DFT results

hexagonal MoTaHfSe₆ in P6₃/m, #176 by r²SCAN+rVV10 → unit-cell volume (18 atoms) 410.6 Å³, volume per atom 22.81 Å³